Simulation summary

crystal & space group & method & remark & result \\
\hline
monoclinic NdCo₂B₂ & P2₁/c & r²SCAN & - & conventional cell volume (Z = 4) 249.4 Å³; volume per atom 12.47 Å³ \\
rhombohedral AlH₃ & R3̄c & GGA-PBE & - & cell volume V (hexagonal axes) 205.1 Å³; number of atoms in the cell 24 \\
monoclinic K₂CaMg₂Te₄ & C2/m & LDA & - & unit cell volume (Z = 2) 577.0 Å³; volume per atom 32.06 Å³ \\
orthorhombic RhNiAl₂ & Cmmm & HSE03 & doubtful: it relaxed to a cell whose proportions differ from the given one's by over 8% & volume of the conventional unit cell 100.7 Å³; number of formula units Z 2 \\
hexagonal C40 TiSi₂ & - & HISS & - & unit-cell volume (9 atoms) 123.1 Å³ \\
alpha-Rh₂O₃ & - & AM05 & - & unit-cell volume (hexagonal axes) 312.3 Å³; number of formula units Z 6 \\
SrRu2GeAs & I4mm & r²SCAN+SOC & - & unit cell volume 192.2 Å³; number of atoms in the cell 10; volume per atom 19.22 Å³ \\
V2O5 & I4/mmm & GGA-PBE & - & unit-cell volume (Z = 2) 216.9 Å³ \\